r²SCAN run on Y5AlSe4 [I4/m, no. 87] finished: hull distance = 3 meV per atom, cohesive energy = 5.15 eV per atom, DOS at the Fermi level = 0.31 per eV per atom, bare electronic specific heat coefficient γ = 7.3 mJ/(mol K²), mass density = 5.28 g/cm^3
r²SCAN run on MnZn2Ga [P4/mmm] finished: hull distance = 0.0 meV per atom, cohesive energy = 2.38 eV per atom, DOS at the Fermi level = 0.31 per eV per atom, bare electronic specific heat coefficient γ = 2.88 mJ/(mol K²), mass density = 7.59 g/cm^3
r²SCAN run on Mg2Zn3Ga8 [C2/m, no. 12] finished: hull distance = 81 meV per atom, cohesive energy = 2.35 eV per atom, DOS at the Fermi level = 0.25 per eV per atom, bare electronic specific heat coefficient γ = 7.5 mJ/(mol K²), mass density = 5.56 g/cm^3
r²SCAN run on MgSbH [P2/m, no. 10] finished: hull distance = 76 meV per atom, cohesive energy = 2.41 eV per atom, DOS at the Fermi level = 0.16 per eV per atom, bare electronic specific heat coefficient γ = 1.11 mJ/(mol K²), mass density = 4.54 g/cm^3, formation energy per atom including spin-orbit coupling = -0.212 eV per atom
r²SCAN run on MnNi4Pt [F-43m, no. 216] finished: hull distance = 115 meV per atom, cohesive energy = 4.72 eV per atom, DOS at the Fermi level = 0.95 per eV per atom, bare electronic specific heat coefficient γ = 13.44 mJ/(mol K²), mass density = 11.21 g/cm^3, formation energy per atom including spin-orbit coupling = -0.135 eV per atom
r²SCAN run on Fe2As3 [R-3c] finished: hull distance = 110 meV per atom, cohesive energy = 3.60 eV per atom, DOS at the Fermi level = 0.13 per eV per atom, bare electronic specific heat coefficient γ = 1.55 mJ/(mol K²), mass density = 7.03 g/cm^3
r²SCAN run on CaLaCuAg [F-43m, no. 216] finished: hull distance = 52 meV per atom, cohesive energy = 3.38 eV per atom, DOS at the Fermi level = 0.74 per eV per atom, bare electronic specific heat coefficient γ = 7.00 mJ/(mol K²), mass density = 5.87 g/cm^3
r²SCAN run on Y2ScRh5Si2 [P4/mbm, no. 127] finished: hull distance = 35 meV per atom, cohesive energy = 5.94 eV per atom, DOS at the Fermi level = 0.28 per eV per atom, bare electronic specific heat coefficient γ = 6.5 mJ/(mol K²), mass density = 7.87 g/cm^3
r²SCAN run on Mg2Pt2ZnSi [Ibam, no. 72] finished: hull distance = 94 meV per atom, cohesive energy = 4.14 eV per atom, DOS at the Fermi level = 0.34 per eV per atom, bare electronic specific heat coefficient γ = 4.86 mJ/(mol K²), mass density = 8.84 g/cm^3, formation energy per atom including spin-orbit coupling = -0.640 eV per atom
r²SCAN+rVV10 run on GeIrSe4 [C2/m, no. 12] finished: hull distance = 70 meV per atom, cohesive energy = 4.05 eV per atom, DOS at the Fermi level = 0.78 per eV per atom, bare electronic specific heat coefficient γ = 11.04 mJ/(mol K²), mass density = 7.41 g/cm^3, formation energy per atom including spin-orbit coupling = -0.310 eV per atom
r²SCAN run on Au2Zn2Sn [P4/mbm] finished: hull distance = 81 meV per atom, cohesive energy = 2.71 eV per atom, DOS at the Fermi level = 0.35 per eV per atom, bare electronic specific heat coefficient γ = 4.10 mJ/(mol K²), mass density = 11.81 g/cm^3, formation energy per atom including spin-orbit coupling = -0.113 eV per atom
r²SCAN+rVV10 run on AgTi4Te8 [F-43m, no. 216] finished: hull distance = 61 meV per atom, cohesive energy = 4.00 eV per atom, DOS at the Fermi level = 0.25 per eV per atom, bare electronic specific heat coefficient γ = 7.7 mJ/(mol K²), mass density = 6.01 g/cm^3, formation energy per atom including spin-orbit coupling = -0.701 eV per atom
r²SCAN run on HfZrTiPd4P4 [Pm, no. 6] finished: hull distance = 21 meV per atom, cohesive energy = 5.24 eV per atom, DOS at the Fermi level = 0.12 per eV per atom, bare electronic specific heat coefficient γ = 3.0 mJ/(mol K²), mass density = 8.08 g/cm^3, formation energy per atom including spin-orbit coupling = -0.989 eV per atom
r²SCAN run on Pr5Ni6In11 [Cmmm, no. 65] finished: hull distance = 0.0 meV per atom, DOS at the Fermi level = 0.36 per eV per atom, bare electronic specific heat coefficient γ = 18.7 mJ/(mol K²), mass density = 8.14 g/cm^3
r²SCAN run on TiNbVIr [F-43m, no. 216] finished: hull distance = 86 meV per atom, cohesive energy = 6.23 eV per atom, DOS at the Fermi level = 0.61 per eV per atom, bare electronic specific heat coefficient γ = 5.76 mJ/(mol K²), mass density = 10.68 g/cm^3, formation energy per atom including spin-orbit coupling = -0.515 eV per atom
r²SCAN+rVV10 run on Ca3Bi2O [Cmcm, no. 63] finished: hull distance = 38 meV per atom, cohesive energy = 4.12 eV per atom, DOS at the Fermi level = 0.13 per eV per atom, bare electronic specific heat coefficient γ = 1.80 mJ/(mol K²), mass density = 5.83 g/cm^3, formation energy per atom including spin-orbit coupling = -1.678 eV per atom
r²SCAN run on La2Cu4GaAl3 [P-4m2, no. 115] finished: hull distance = 62 meV per atom, cohesive energy = 4.12 eV per atom, DOS at the Fermi level = 0.68 per eV per atom, bare electronic specific heat coefficient γ = 16.0 mJ/(mol K²), mass density = 6.09 g/cm^3
r²SCAN run on La3Mg4Rh4 [Immm, no. 71] finished: hull distance = 43 meV per atom, cohesive energy = 4.23 eV per atom, DOS at the Fermi level = 0.42 per eV per atom, bare electronic specific heat coefficient γ = 10.8 mJ/(mol K²), mass density = 6.47 g/cm^3
r²SCAN run on Ta4Nb3Mo [P4/mmm, no. 123] finished: hull distance = 22 meV per atom, cohesive energy = 7.14 eV per atom, DOS at the Fermi level = 1.20 per eV per atom, bare electronic specific heat coefficient γ = 22.72 mJ/(mol K²), mass density = 12.89 g/cm^3, formation energy per atom including spin-orbit coupling = -0.046 eV per atom
r²SCAN+rVV10 run on CeAg3I8 [R-3m] finished: hull distance = 39 meV per atom, cohesive energy = 2.77 eV per atom, DOS at the Fermi level = 0.75 per eV per atom, bare electronic specific heat coefficient γ = 21.2 mJ/(mol K²), mass density = 5.76 g/cm^3, formation energy per atom including spin-orbit coupling = -0.648 eV per atom
r²SCAN run on CrFeNi2 [P4/mmm] finished: hull distance = 61 meV per atom, cohesive energy = 4.39 eV per atom, DOS at the Fermi level = 0.58 per eV per atom, bare electronic specific heat coefficient γ = 5.48 mJ/(mol K²), mass density = 8.21 g/cm^3
r²SCAN run on FeNiGaAl [Pmmm, no. 47] finished: hull distance = 61 meV per atom, cohesive energy = 4.28 eV per atom, DOS at the Fermi level = 0.31 per eV per atom, bare electronic specific heat coefficient γ = 2.96 mJ/(mol K²), mass density = 7.27 g/cm^3
r²SCAN run on RhPdSn6 [C2/m, no. 12] finished: hull distance = 84 meV per atom, cohesive energy = 3.83 eV per atom, DOS at the Fermi level = 0.27 per eV per atom, bare electronic specific heat coefficient γ = 5.20 mJ/(mol K²), mass density = 7.98 g/cm^3, formation energy per atom including spin-orbit coupling = -0.189 eV per atom
r²SCAN run on ScCuSb2 [P4/nmm] finished: hull distance = 57 meV per atom, cohesive energy = 3.76 eV per atom, DOS at the Fermi level = 0.33 per eV per atom, bare electronic specific heat coefficient γ = 3.16 mJ/(mol K²), mass density = 6.97 g/cm^3, formation energy per atom including spin-orbit coupling = -0.502 eV per atom